- L21 Fe2TiSi, conduction-band electrons: r2SCAN + spin-orbit coupling (remark: The undoped crystal's own electrons and holes change the coefficient by 10 μV/K or more up to 10¹⁸ per cm³ at 600 K and up to 10²⁰ at 900 K, and the second set's often at heavier doping and lower temperature too. Those values, of which some even have their sign reversed, hang on the gap, and on giving electrons and holes the same relaxation time) S (300 K, doping 1e+18 cm⁻³) -766 uV/K, S (300 K, doping 1e+19 cm⁻³) -568 uV/K, S (300 K, doping 1e+20 cm⁻³) -371 uV/K, S (300 K, doping 1e+21 cm⁻³) -181 uV/K
- BaCaAl4O8 (P-31m), conduction-band electrons: HSE06 + spin-orbit coupling S (300 K, doping 1e+18 cm⁻³) -376 uV/K, S (300 K, doping 1e+19 cm⁻³) -188 uV/K, S (300 K, doping 1e+20 cm⁻³) -54 uV/K